With r²SCAN with HSE06 band edges, we obtain for a Si dopant on a Ga site in monoclinic CuGaOS (P2$_1$/c) a (+1/0) thermodynamic transition level above the valence band edge of 1.31 eV and a (+1/0) thermodynamic transition level below the conduction band edge of 0.03 eV.